First-principles data

* Sr4SnP (space group P4/mmm): DFT-HSE06 calculated band gap 0.0 eV
* Zn8S6TeSe (space group Pm): DFT-HSE06 calculated band gap 1.7 eV
* Ba2OTe (space group P4/nmm): HSEsol calculated band gap 1.4 eV; vs measured: optical gap = 3.0 eV (approximate value)
* InGa2AlP4 (space group I-4): DFT (LDA) calculated band gap 1.5 eV
* Ba2Ca2SbBiS (space group I4mm): B1WC calculated band gap 1.2 eV
* MgPa2O6 (space group Pnnm): DFT-r2SCAN calculated band gap 3.2 eV
* KNaReH9 (space group Pnma): DFT-HSE06 calculated band gap 6.7 eV
* MgAl2O4 spinel: revTPSS calculated band gap 5.3 eV
* Co3Ag3O4 (space group R-3m): DFT (LDA) (remark: not the ground state) calculated band gap 0.0 eV
* Al2S3 (space group Pbcn): DFT-r2SCAN calculated band gap 3.3 eV; vs measured: Al2S3 (wurtzite): band gap = 4.1 eV (298 K)
* Sn5C3Si2 (space group Cm): DFT-HSE06 calculated band gap 0.0 eV
* InAl3N4 (space group P3m1), under 4 GPa pressure: DFT-PBEsol calculated band gap 1.4 eV